Computed values

tetragonal Co4 Zn1 Zr5 (space group #123) by DFT-r2SCAN → normalized volume derivative of the magnetic moment, (V/M)(dM/dV) 1.42, hydrostatic bulk modulus 128 GPa
cubic Ag1 Cr4 Se8 Sn1 (space group #216) by DFT-r2SCAN → normalized volume derivative of the magnetic moment, (V/M)(dM/dV) 0.52, hydrostatic bulk modulus 67.5 GPa